First-principles data

At the r2SCAN level, monoclinic Y5HfP6 (space group #12) shows an Im ε_inter at ħω = 0.5 eV of 3.2, an Im ε_inter at ħω = 0.75 eV of 0.89, an Im ε_inter at ħω = 1 eV of 0.45, an Im ε_inter at ħω = 1.25 eV of 2.9, an Im ε_inter at ħω = 1.5 eV of 7.1 and an Im ε_inter at ħω = 2 eV of 9.6. At the r2SCAN level, monoclinic Ca5Al4 (space group #12) shows an Im ε_inter at ħω = 0.5 eV of 61, an Im ε_inter at ħω = 0.75 eV of 30, an Im ε_inter at ħω = 1 eV of 24, an Im ε_inter at ħω = 1.25 eV of 25, an Im ε_inter at ħω = 1.5 eV of 22 and an Im ε_inter at ħω = 2 eV of 15. At the r2SCAN level, monoclinic Y2Mg3Cu2 (space group #12) shows an Im ε_inter at ħω = 0.5 eV of 101, an Im ε_inter at ħω = 0.75 eV of 60, an Im ε_inter at ħω = 1 eV of 36, an Im ε_inter at ħω = 1.25 eV of 22, an Im ε_inter at ħω = 1.5 eV of 15 and an Im ε_inter at ħω = 2 eV of 11. At the r2SCAN level, orthorhombic YSc4S5 (space group #71) shows an Im ε_inter at ħω = 0.5 eV of 6.7, an Im ε_inter at ħω = 0.75 eV of 3.0, an Im ε_inter at ħω = 1 eV of 2.0, an Im ε_inter at ħω = 1.25 eV of 1.6, an Im ε_inter at ħω = 1.5 eV of 1.5 and an Im ε_inter at ħω = 2 eV of 1.5. At the r2SCAN+rVV10 level, rhombohedral Y8AsTe3S3 (space group #166) shows an Im ε_inter at ħω = 0.5 eV of 57, an Im ε_inter at ħω = 0.75 eV of 33, an Im ε_inter at ħω = 1 eV of 20, an Im ε_inter at ħω = 1.25 eV of 13, an Im ε_inter at ħω = 1.5 eV of 10 and an Im ε_inter at ħω = 2 eV of 10. According to r2SCAN, monoclinic Rh2SbTe3 (space group #6) has an Im ε_inter at ħω = 3 eV of 20 and an Im ε_inter at ħω = 5 eV of 7.2. According to r2SCAN, Sc5HfRu6 (space group Immm) has an Im ε_inter at ħω = 3 eV of 12 and an Im ε_inter at ħω = 5 eV of 12. At the r2SCAN level, orthorhombic CaLuNi2Al4 (space group #38) shows an Im ε_inter at ħω = 3 eV of 13 and an Im ε_inter at ħω = 5 eV of 7.0. At the r2SCAN level, LaMn2Si2 (space group I4/mmm) shows an Im ε_inter at ħω = 0.5 eV of 14, an Im ε_inter at ħω = 0.75 eV of 23, an Im ε_inter at ħω = 1 eV of 16, an Im ε_inter at ħω = 1.25 eV of 19, an Im ε_inter at ħω = 1.5 eV of 18 and an Im ε_inter at ħω = 2 eV of 22. According to r2SCAN, ScAu4Zn2Al (space group R-3m) has an Im ε_inter at ħω = 0.5 eV of 94, an Im ε_inter at ħω = 0.75 eV of 69, an Im ε_inter at ħω = 1 eV of 39, an Im ε_inter at ħω = 1.25 eV of 24, an Im ε_inter at ħω = 1.5 eV of 20 and an Im ε_inter at ħω = 2 eV of 15. According to r2SCAN, monoclinic YZrNbN3 (space group #11) has an Im ε_inter at ħω = 0.5 eV of 39, an Im ε_inter at ħω = 0.75 eV of 19, an Im ε_inter at ħω = 1 eV of 13, an Im ε_inter at ħω = 1.25 eV of 11, an Im ε_inter at ħω = 1.5 eV of 10 and an Im ε_inter at ħω = 2 eV of 7.8. At the r2SCAN level, trigonal MnRh3Al2 (space group #164) shows an Im ε_inter at ħω = 3 eV of 12 and an Im ε_inter at ħω = 5 eV of 6.6. According to r2SCAN, tulameenite (FePt2Cu) has an Im ε_inter at ħω = 3 eV of 15 and an Im ε_inter at ħω = 5 eV of 5.9. At the r2SCAN+rVV10 level, Ba2Pt (space group R-3m) shows an Im ε_inter at ħω = 0.5 eV of 34, an Im ε_inter at ħω = 0.75 eV of 21, an Im ε_inter at ħω = 1 eV of 16, an Im ε_inter at ħω = 1.25 eV of 13, an Im ε_inter at ħω = 1.5 eV of 12 and an Im ε_inter at ħω = 2 eV of 6.2. At the r2SCAN+rVV10 level, monoclinic KCePdSe3 (space group #11) shows an Im ε_inter at ħω = 0.5 eV of 4.2, an Im ε_inter at ħω = 0.75 eV of 5.2, an Im ε_inter at ħω = 1 eV of 6.0, an Im ε_inter at ħω = 1.25 eV of 5.9, an Im ε_inter at ħω = 1.5 eV of 5.5 and an Im ε_inter at ħω = 2 eV of 5.7. According to r2SCAN, hexagonal SrLaZn4 (space group #191) has an Im ε_inter at ħω = 3 eV of 6.9 and an Im ε_inter at ħω = 5 eV of 7.0. According to r2SCAN, C40 niobium digermanide has an Im ε_inter at ħω = 0.5 eV of 34, an Im ε_inter at ħω = 0.75 eV of 22, an Im ε_inter at ħω = 1 eV of 28, an Im ε_inter at ħω = 1.25 eV of 22, an Im ε_inter at ħω = 1.5 eV of 19 and an Im ε_inter at ħω = 2 eV of 36. According to r2SCAN, cubic GdRh4Cd (space group #216) has an Im ε_inter at ħω = 0.5 eV of 110, an Im ε_inter at ħω = 0.75 eV of 81, an Im ε_inter at ħω = 1 eV of 59, an Im ε_inter at ħω = 1.25 eV of 42, an Im ε_inter at ħω = 1.5 eV of 30 and an Im ε_inter at ħω = 2 eV of 23. At the r2SCAN level, orthorhombic La2Ni5Si3 (space group #72) shows an Im ε_inter at ħω = 3 eV of 9.8 and an Im ε_inter at ħω = 5 eV of 8.0. At the r2SCAN level, orthorhombic LaZnAl (space group #74) shows an Im ε_inter at ħω = 0.5 eV of 58, an Im ε_inter at ħω = 0.75 eV of 50, an Im ε_inter at ħω = 1 eV of 52, an Im ε_inter at ħω = 1.25 eV of 46, an Im ε_inter at ħω = 1.5 eV of 29 and an Im ε_inter at ħω = 2 eV of 27. At the r2SCAN level, Sc6Rh5In (space group Immm) shows an Im ε_inter at ħω = 0.5 eV of 150, an Im ε_inter at ħω = 0.75 eV of 55, an Im ε_inter at ħω = 1 eV of 26, an Im ε_inter at ħω = 1.25 eV of 17, an Im ε_inter at ħω = 1.5 eV of 11 and an Im ε_inter at ħω = 2 eV of 7.3. At the r2SCAN level, tetragonal KNi2S2 (space group #139) shows an Im ε_inter at ħω = 0.5 eV of 5.2, an Im ε_inter at ħω = 0.75 eV of 7.0, an Im ε_inter at ħω = 1 eV of 5.2, an Im ε_inter at ħω = 1.25 eV of 4.2, an Im ε_inter at ħω = 1.5 eV of 6.2 and an Im ε_inter at ħω = 2 eV of 5.2. According to r2SCAN, tetragonal Cu2PdSnSe4 (space group #121) has an Im ε_inter at ħω = 3 eV of 3.8 and an Im ε_inter at ħω = 5 eV of 7.4. According to r2SCAN, hexagonal Ti4CuC3 (space group #194) has an Im ε_inter at ħω = 0.5 eV of 52, an Im ε_inter at ħω = 0.75 eV of 36, an Im ε_inter at ħω = 1 eV of 35, an Im ε_inter at ħω = 1.25 eV of 28, an Im ε_inter at ħω = 1.5 eV of 22 and an Im ε_inter at ħω = 2 eV of 18. At the r2SCAN level, monoclinic PtCu2Au8 (space group #12) shows an Im ε_inter at ħω = 3 eV of 8.4 and an Im ε_inter at ħω = 5 eV of 5.1. At the r2SCAN level, monoclinic Y4PdPt5 (space group #12) shows an Im ε_inter at ħω = 0.5 eV of 70, an Im ε_inter at ħω = 0.75 eV of 51, an Im ε_inter at ħω = 1 eV of 32, an Im ε_inter at ħω = 1.25 eV of 23, an Im ε_inter at ħω = 1.5 eV of 20 and an Im ε_inter at ħω = 2 eV of 17. According to r2SCAN, Ba3Mg2Ag4Zn2 (space group P-3m1) has an Im ε_inter at ħω = 0.5 eV of 75, an Im ε_inter at ħω = 0.75 eV of 38, an Im ε_inter at ħω = 1 eV of 32, an Im ε_inter at ħω = 1.25 eV of 25, an Im ε_inter at ħω = 1.5 eV of 20 and an Im ε_inter at ħω = 2 eV of 11. At the r2SCAN level, orthorhombic La2CoAu (space group #38) shows an Im ε_inter at ħω = 0.5 eV of 43, an Im ε_inter at ħω = 0.75 eV of 39, an Im ε_inter at ħω = 1 eV of 35, an Im ε_inter at ħω = 1.25 eV of 27, an Im ε_inter at ħω = 1.5 eV of 26 and an Im ε_inter at ħω = 2 eV of 19. At the r2SCAN level, cubic MgTiIrCu (space group #216) shows an Im ε_inter at ħω = 0.5 eV of 40, an Im ε_inter at ħω = 0.75 eV of 38, an Im ε_inter at ħω = 1 eV of 34, an Im ε_inter at ħω = 1.25 eV of 21, an Im ε_inter at ħω = 1.5 eV of 15 and an Im ε_inter at ħω = 2 eV of 20. At the r2SCAN level, W3Mo (space group P4/mmm) shows an Im ε_inter at ħω = 0.5 eV of 28, an Im ε_inter at ħω = 0.75 eV of 32, an Im ε_inter at ħω = 1 eV of 22, an Im ε_inter at ħω = 1.25 eV of 19, an Im ε_inter at ħω = 1.5 eV of 20 and an Im ε_inter at ħω = 2 eV of 25. At the r2SCAN+U level, rhombohedral Zn3Cr3O8 (space group #166) shows an Im ε_inter at ħω = 0.5 eV of 10, an Im ε_inter at ħω = 0.75 eV of 1.5, an Im ε_inter at ħω = 1 eV of 1.4, an Im ε_inter at ħω = 1.25 eV of 1.3, an Im ε_inter at ħω = 1.5 eV of 0.66 and an Im ε_inter at ħω = 2 eV of 0.40. At the r2SCAN+rVV10 level, BaBi3 (space group C2/m) shows an Im ε_inter at ħω = 3 eV of 13 and an Im ε_inter at ħω = 5 eV of 6.4.